First-principles data

r2SCAN+U gives MgMnO₃ ilmenite a fully quasiharmonic direction-averaged coefficient of linear thermal expansion at 300 K (r²SCAN+U) of 7.4 ppm/°C, a proportion of the positive part of the thermal expansion coefficient α at 300 K cancelled by phonons with Grüneisen parameter γ < 0, from r2SCAN with a Hubbard U correction of 0.00 % and a thermoelastic relaxation strength at 300 K (r2SCAN+U) of 8.02 parts per thousand.

r2SCAN+U gives MgO₆Rh₂Ti in R3, no. 146 a fully quasiharmonic direction-averaged coefficient of linear thermal expansion at 300 K (r²SCAN+U) of 5.5 ppm/°C and a proportion of the positive part of the thermal expansion coefficient α at 300 K cancelled by phonons with Grüneisen parameter γ < 0, from r2SCAN with a Hubbard U correction of 2 %.